## trigonal SnPbGa3Ti10C6 (#156)
GGA-PBEsol results
unit cell volume (21 atoms): 286.2 Å³

## tetragonal RhGdSi3 (#107)
r²SCAN results
unit cell volume (Z = 2): 170.0 Å³

## CaHgI2 (R-3m)
r²SCAN results
unit cell volume (hexagonal axes): 520.8 Å³
number of atoms in the cell: 12

## trigonal Zr6AlNaN8 (#156)
GGA-PBEsol results
unit cell volume (16 atoms): 192.6 Å³

## monoclinic Nb2TaSrC6 (#8)
PET-MAD-S 1.6 (machine-learned potential) results
unit cell volume: 251.0 Å³
number of atoms in the cell: 20

## stibnite (Sb2S3)
PET-OMat-S+D3(BJ) (machine-learned potential) results
unit cell volume: 467.8 Å³
number of formula units Z: 4

## trigonal VNbB (#156)
r²SCAN results
unit cell volume (Z = 1): 39.22 Å³

## 4H-Ge
PBE+rVV10L results
unit cell volume (8 atoms): 191.3 Å³
volume per atom: 23.91 Å³

## TmMoO4 (C2/c)
r²SCAN results
unit cell volume: 281.5 Å³
number of formula units Z: 4

## rhombohedral YKSe2 (#166)
LDA results
unit cell volume (hexagonal axes, 12 atoms): 322.5 Å³

## WMoS6 (P4mm)
vdW-DF-cx results
remark: doubtful: it relaxed to a cell whose proportions differ from the given one's by over 8%
unit cell volume: 227.9 Å³
number of atoms in the cell: 8

## MgCdZnSe3 (Imm2)
PET-OMat-S (machine-learned potential) results
unit cell volume (12 atoms): 320.8 Å³

## trigonal Mg6SeTe5 (#164)
GGA-PBEsol results
unit cell volume: 297.6 Å³
number of formula units Z: 1

## V3Ru (Pm-3n)
PET-MAD-S 1.6 (machine-learned potential) results
unit cell volume (Z = 2): 107.1 Å³
volume per atom: 13.39 Å³

## rhombohedral NaSb2Te2 (#166)
r2SCAN+rVV10 results
unit cell volume (hexagonal axes, 30 atoms): 921.3 Å³

## rhombohedral Al3GaMg2O8 (#166)
PBE+D3(BJ) results
unit cell volume (hexagonal axes, 42 atoms): 416.5 Å³